Computed values

formula & symmetry & case & method & mean absorption cross section per unit volume of a small sphere in water at wavelengths from 400 to 700 nm [μm² per μm³] & mean absorption cross section per unit volume of a small sphere in water at wavelengths from 700 to 1350 nm [μm² per μm³] & imaginary part of the interband dielectric function averaged over 800–2500 nm \\
\hline
Nb3Cr3N & Fd-3m & wavelength: 633, thickness: 10 & PBEsol & 9.8 & 3.01 & 63.8 \\